Simulation summary

r2SCAN run on H2Mo in Fm-3m finished: total spin moment = 0.00 μB per formula unit
PBEsol+U run on EuNiGe3 in I4mm (remark: other calculations of this phase find no net moment) finished: total spin moment = 6.97 μB per formula unit